| Formula | Symmetry | System | Method | Remark | Result |
|---|---|---|---|---|---|
| amorphous Si39Ti31Nb30 oxide | - | - | r²SCAN+rVV10 | a learned potential made the glass | phonon entropy Sph (T = 300 K) 2.06 k_B per atom; zero-point vibrational energy 85.0 meV/atom |
| Sc3PdPt2 | No. 164 | - | r2SCAN | - | energy above the hull (EAH) 0.0 meV/atom; E_coh 5.79 eV atom⁻¹; D(EF) 0.56 per eV per atom; unrenormalized Sommerfeld coefficient γ0 7.92 mJ/(mol K²); mass density 9.85 g/cm3; formation energy per atom including spin-orbit coupling -1.182 eV atom⁻¹ |
| D019 Fe3Ga | P63/mmc | +1.6% uniaxial strain along [0001] | PBEsol+DMFT | - | electronic specific heat coefficient Cel/T 84.20 mJ/(mol K²) |
| BaV3NS4 | No. 59 | - | PET-OMat, harmonic, on a structure that the potential relaxed and DFT didn't | - | upper edge divided by lower edge of the lowest-frequency gap in the phonon spectrum computed with a machine-learning force field (1 without a gap) 1.73; ZPE (MLIP) 44.4 meV/atom; MLIP vibrational entropy S_vib at 298 K 251.1 J/(mol K) |